At the r²SCAN level, FeB-type HfSi shows a calculated energy band gap of 0.00 eV. At the AM05 level, willemite-type Zn2GeO4 shows a calculated energy band gap of 2.19 eV. In experiments on it, the band gap is 4.68 eV. At the B3LYP level, GdCd4O10B3 (space group Cm) (at the r2SCAN geometry) shows a calculated energy band gap of 4.05 eV. At the HSE06 level, K2GeSe4 (space group P21/c) shows a calculated energy band gap of 2.72 eV. At the r²SCAN level, GaAlZnV (space group Pmm2) (2/2 superlattice) shows a calculated energy band gap of 0.00 eV. At the SOGGA level, Bi4Sc5Se (space group I4/m) shows a calculated energy band gap of 0.00 eV. According to DD-r²SCANH, CO2-III (space group Cmce) ([100] axis strained uniaxially by +2.4%) has a calculated energy band gap of 11.93 eV. According to an optimally tuned hybrid with spin-orbit coupling, LuNaS2 (space group R-3m) (at the r2SCAN geometry) has a calculated energy band gap of 4.00 eV. At the HSE06 level, K2IrAgH6 (space group P-3m1) shows a calculated energy band gap of 3.82 eV. At the HSE06 level, CuYCsBr5 (space group C2/c) shows a calculated energy band gap of 3.57 eV. According to r²SCAN, Mn2YbSi2 (space group I4/mmm) has a calculated energy band gap of 0.00 eV. According to HSE06, TiVSiC3 (space group P3m1) (pressure: 1.5 GPa) has a calculated energy band gap of 0.00 eV. According to HSE06, Tl2Ba2O5 (space group Pnma) has a calculated energy band gap of 1.24 eV. At the LDA level, TiScB4 (space group P6/mmm) (1/1 superlattice) shows a calculated energy band gap of 0.00 eV. According to HSE06, Al2BaS4 (space group Cccm) has a calculated energy band gap of 4.80 eV. When Al2BaS4 (cubic, Pa-3) is measured, the band gap is 4.1 eV. At the r²SCAN level, IrSrBa14 (space group Imm2) shows a calculated energy band gap of 0.00 eV.